DFT results

At the DFT (r2SCAN) level, cubic double perovskite strontium iron molybdate shows a unit cell volume (40 atoms) of 491.6 Å³. At the SevenNet-0 (machine-learned potential) level, Sr2ZrSnO6 (space group I4/m) shows a unit-cell volume of 281.6 Å³ and a number of atoms in the cell of 20. At the DFT (r2SCAN) level, Zr2CuAl3 (space group Cm) shows a volume of the unit cell of 208.4 Å³ and a number of atoms in the cell of 12. At the DFT (r2SCAN) level, Bi4MgNb2O12 (space group Fmm2) shows a unit cell volume of 1065 Å³ and a number of atoms in the cell of 76.